Calculated properties

| formula | symmetry | case | functional | remark | result |
|---|---|---|---|---|---|
| MgWO4 | I41/a | - | hybrid DFT (HSE06) | doubtful | directionally averaged hole effective mass (harmonic mean) 1.708 m0 |
| B2S2O9 | C2 | ε_biax = +1.5% in the (001) plane, all other strains zero | DFT (LDA) | doubtful | directionally averaged hole effective mass (harmonic mean) 3.229 m0 |
| C6H6N2O2 | Pna21 | - | GLLB-SC | - | directionally averaged hole effective mass (harmonic mean) 5.628 m0 |
| SrHfP2O8 | P-3 | - | DFT (PBEsol) | - | directionally averaged hole effective mass (harmonic mean) 2.083 m0; isotropic shear modulus μ (Hill approximation) 40.36 GPa; modulus of elasticity (Hill average) 98.06 GPa; C11 117.6 GPa; C12 23.59 GPa |
| ordered BaSn0.25Ge0.75O3 | P1 | biaxially strained by -2% in the (001) plane | DFT (PBEsol) | doubtful | directionally averaged hole effective mass (harmonic mean) 2.850 m0 |
| C4H5N3O2 | P1 | +3% uniaxial strain along [100], other dimensions held | rVV10 | - | directionally averaged hole effective mass (harmonic mean) 1.582 m0 |
| Ba2SnF8 | C2/m | - | DFT (r2SCAN) | doubtful | directionally averaged hole effective mass (harmonic mean) 2.801 m0 |
| Cd2ZnS2Se | P3m1 | - | DFT (LDA) | - | directionally averaged hole effective mass (harmonic mean) 0.265 m0 |